DFT results

Q: What does r2SCAN+rVV10 and HSE06 give for Ba2GdCl7 (P21/c)?
A: The frequency of the strongest IR mode is 142 cm^-1, the maximum IR mode intensity is 225 km/mol, the total infrared intensity is 1633 km/mol and the maximum polar LO phonon wavenumber is 265 cm^-1.

Q: What does DFT-r2SCAN give for BaSiO3 (C2/c)?
A: The frequency of the strongest IR mode is 1024 cm^-1, the maximum IR mode intensity is 885 km/mol, the total infrared intensity is 3085 km/mol and the maximum polar LO phonon wavenumber is 1118 cm^-1.

Q: What does DFT-r2SCAN give for SrHfGeO5 (C2/c)?
A: The frequency of the strongest IR mode is 554 cm^-1, the maximum IR mode intensity is 1444 km/mol, the total infrared intensity is 6858 km/mol and the maximum polar LO phonon wavenumber is 821 cm^-1.

Task: estimate the r2SCAN+rVV10 and r2SCAN result for Sn2WO5 (P21/c).
Answer: frequency of the strongest IR mode 513 cm^-1, maximum IR mode intensity 1444 km/mol, total infrared intensity 9770 km/mol and maximum polar LO phonon wavenumber 945 cm^-1

Q: What does DFT-r2SCAN give for Ca7NbSi2N9 (P21/m)?
A: The frequency of the strongest IR mode is 736 cm^-1, the maximum IR mode intensity is 1621 km/mol, the total infrared intensity is 21544 km/mol and the maximum polar LO phonon wavenumber is 909 cm^-1.

Task: estimate the DFT-r2SCAN result for RhSnSbO6 (P42nm).
Answer: frequency of the strongest IR mode 517 cm^-1, maximum IR mode intensity 1854 km/mol, total infrared intensity 6333 km/mol and maximum polar LO phonon wavenumber 758 cm^-1

Task: estimate the DFT-r2SCAN result for chalcopyrite CuAlS2 (I-42d).
Answer: frequency of the strongest IR mode 438 cm^-1, maximum IR mode intensity 655 km/mol, total infrared intensity 1337 km/mol and maximum polar LO phonon wavenumber 492 cm^-1

Task: estimate the r2SCAN+rVV10 and r2SCAN result for AgBiO2 (P21/m).
Answer: frequency of the strongest IR mode 190 cm^-1, maximum IR mode intensity 858 km/mol, total infrared intensity 2750 km/mol and maximum polar LO phonon wavenumber 627 cm^-1

Q: What does r2SCAN+rVV10 and HSE06 give for NaGdSe2 (R-3m)?
A: The frequency of the strongest IR mode is 146 cm^-1, the maximum IR mode intensity is 537 km/mol, the total infrared intensity is 906 km/mol and the maximum polar LO phonon wavenumber is 221 cm^-1.

Task: estimate the DFT-r2SCAN result for Pb2VO2F5 (P-1).
Answer: frequency of the strongest IR mode 869 cm^-1, maximum IR mode intensity 1603 km/mol, total infrared intensity 5196 km/mol and maximum polar LO phonon wavenumber 953 cm^-1

Task: estimate the r2SCAN+rVV10 and r2SCAN result for Ba2SrCaTe4 (P2/m).
Answer: frequency of the strongest IR mode 125 cm^-1, maximum IR mode intensity 274 km/mol, total infrared intensity 1432 km/mol and maximum polar LO phonon wavenumber 185 cm^-1

Q: What does DFT-r2SCAN give for Ca3SeO6 (R-3)?
A: The frequency of the strongest IR mode is 458 cm^-1, the maximum IR mode intensity is 2507 km/mol, the total infrared intensity is 6805 km/mol and the maximum polar LO phonon wavenumber is 697 cm^-1.

Q: What does DFT-r2SCAN give for LuCuO2 (R-3m)?
A: The frequency of the strongest IR mode is 318 cm^-1, the maximum IR mode intensity is 1254 km/mol, the total infrared intensity is 2059 km/mol and the maximum polar LO phonon wavenumber is 722 cm^-1.

Q: What does r2SCAN and HSE06 give for CaNbSi2O7 (C2)?
A: The frequency of the strongest IR mode is 938 cm^-1, the maximum IR mode intensity is 2302 km/mol, the total infrared intensity is 11193 km/mol and the maximum polar LO phonon wavenumber is 1101 cm^-1.

Q: What does r2SCAN+U and HSE06 give for Ca2Cr2O5 (Ima2)?
A: The frequency of the strongest IR mode is 343 cm^-1, the maximum IR mode intensity is 1205 km/mol, the total infrared intensity is 7886 km/mol and the maximum polar LO phonon wavenumber is 784 cm^-1.

Q: What does r2SCAN+rVV10 and r2SCAN give for C12H14N4 (P-1)?
A: The frequency of the strongest IR mode is 3220 cm^-1, the maximum IR mode intensity is 3458 km/mol, the total infrared intensity is 7514 km/mol and the maximum polar LO phonon wavenumber is 3256 cm^-1.

Task: estimate the r2SCAN+U and HSE06 result for Ba3Mn2ZrO9 (P63/mmc).
Answer: frequency of the strongest IR mode 519 cm^-1, maximum IR mode intensity 5804 km/mol, total infrared intensity 18341 km/mol and maximum polar LO phonon wavenumber 736 cm^-1

Q: What does r2SCAN+rVV10 and r2SCAN give for Pb3O2(SO4) (P21/m)?
A: The frequency of the strongest IR mode is 1137 cm^-1, the maximum IR mode intensity is 1253 km/mol, the total infrared intensity is 7763 km/mol and the maximum polar LO phonon wavenumber is 1182 cm^-1.

Task: estimate the r2SCAN and HSE06 result for Cd2Os2O7 (Fd-3m).
Answer: frequency of the strongest IR mode 597 cm^-1, maximum IR mode intensity 12124 km/mol, total infrared intensity 18358 km/mol and maximum polar LO phonon wavenumber 770 cm^-1

Task: estimate the DFT-r2SCAN result for BaAl2O4 (P212121).
Answer: frequency of the strongest IR mode 839 cm^-1, maximum IR mode intensity 550 km/mol, total infrared intensity 4268 km/mol and maximum polar LO phonon wavenumber 955 cm^-1

Q: What does r2SCAN+rVV10 and r2SCAN give for GaAl3Sb4 (P-43m)?
A: The frequency of the strongest IR mode is 313 cm^-1, the maximum IR mode intensity is 988 km/mol, the total infrared intensity is 1495 km/mol and the maximum polar LO phonon wavenumber is 341 cm^-1.

Task: estimate the r2SCAN and HSE06 result for LuRuO4 (P21/c).
Answer: frequency of the strongest IR mode 439 cm^-1, maximum IR mode intensity 1573 km/mol, total infrared intensity 9824 km/mol and maximum polar LO phonon wavenumber 782 cm^-1

Task: estimate the r2SCAN+rVV10 and r2SCAN result for Ca2Bi2Se5 (P-3m1).
Answer: frequency of the strongest IR mode 107 cm^-1, maximum IR mode intensity 892 km/mol, total infrared intensity 3265 km/mol and maximum polar LO phonon wavenumber 264 cm^-1

Task: estimate the r2SCAN+U and PBEsol+U result for SnV4S8 (F-43m).
Answer: frequency of the strongest IR mode 271 cm^-1, maximum IR mode intensity 426 km/mol, total infrared intensity 2758 km/mol and maximum polar LO phonon wavenumber 407 cm^-1